At the DFT-r2SCAN level, Ca2YAg3 (Cmmm) shows a width of hyperbolic range of 0.00 eV and a mean interband ε2 from 800 to 2500 nm of 23.
At the DFT-r2SCAN level, the Ti-Ta-Nb compound TiTa2Nb (P4/mmm, #123) shows a width of hyperbolic range of 0.00 eV and a mean interband ε2 from 800 to 2500 nm of 44.
According to r2SCAN+rVV10, the In-Bi compound In3Bi (I4/mmm, #139) has a width of hyperbolic range of 0.00 eV and a mean interband ε2 from 800 to 2500 nm of 62.
According to DFT-r2SCAN, hafnium nickel arsenide (HfNi7As2) (I4/mmm, #139) has a width of hyperbolic range of 0.00 eV and a mean interband ε2 from 800 to 2500 nm of 34.
According to DFT-r2SCAN, neodymium nickel arsenide (NdNi2As2) (I4/mmm, #139) has a width of hyperbolic range of 0.00 eV and a mean interband ε2 from 800 to 2500 nm of 31.